Computed values

[PBEsol] Mn5Ir4 intermetallic (No. 139), at 12 GPa (remark: not the ground state): atomic volume = 11.8 Å3/atom
[HSE06] NaBi(SO4)2 (No. 11): calculated band gap = 5.85 eV
[PBEsol] Ni3Fe intermetallic (No. 123), Li_Ni (next to 12 Ni), 1 out of 24: near-Fermi-level density of states (DOS, window half-width ≈ 0.4 eV) = 1.167 states/eV per atom, spin polarization around the Fermi energy = -43.48 %, total magnetization of the cell = 33.94 Bohr magnetons, maximum spin magnetic moment on a single atom = 2.611 Bohr magnetons
[r²SCAN+rVV10] C7H10N2 (No. 14), self-localized electron: polaron self-trapping energy = 0.20 eV, depth of the level below the bottom of the conduction band = 0.69 eV, strain energy of the distorted lattice = 0.49 eV, hopping barrier = 0.08 eV
[r²SCAN] HgSbTe2 (No. 38): E_f = -0.02 eV/atom
[r²SCAN] Sc2VO4(AsO4) (I-4m2) (remark: signs depend on the cell's orientation): NLO coefficient d31 = 1.26 pm/V
[HSE06] Sb2O2BrCl (No. 99): calculated min. direct gap = 3.17 eV, calculated band gap with SOC = 2.39 eV, calculated smallest direct gap including spin–orbit coupling (SOC) = 3.10 eV
[EAM (force field)] Ni5Al3 intermetallic (No. 65), (010)-plane biaxial strain: +2%: atomic volume = 11.4 Å3/atom